DFT results

r²SCAN with HSE06 band edges run on ordered AlSb₀.₁₂₅As₀.₈₇₅ [No. 216], C substitutional on As, 24g (0.5, 0.25, 0.25), in the defect's most favourable growth limit finished: formation energy in the 0 charge state with the Fermi level at the valence band maximum = 1.99 eV, formation energy in the -1 charge state with the Fermi level at the valence band maximum = 2.06 eV
r²SCAN run on SrAl₂As₂O₇ [No. 155] finished: K/G = 2.63, longitudinal wave velocity = 5.48 km/s, transverse speed of sound = 2.75 km/s, mean acoustic wave velocity = 3.09 km/s, Debye temperature (ΘD) = 370 K, κph,min = 0.99 W m⁻¹ K⁻¹
rev-vdW-DF2 run on gray As [R-3m] finished: E_f = 0.00 eV/atom; vs measured: As (yellow): formation enthalpy 14.6 kJ/mol (relative to grey arsenic)
r²SCAN+U run on yttrium nickel gold oxide (YNi₄Au₃O₁₂) [No. 204] finished: imaginary part of the interband dielectric function at 0.5 eV = 14, imaginary part of the interband dielectric function at 0.75 eV = 16, imaginary part of the interband dielectric function at 1 eV = 9.1, imaginary part of the interband dielectric function at 1.25 eV = 6.9, imaginary part of the interband dielectric function at 1.5 eV = 4.9, imaginary part of the interband dielectric function at 2 eV = 2.5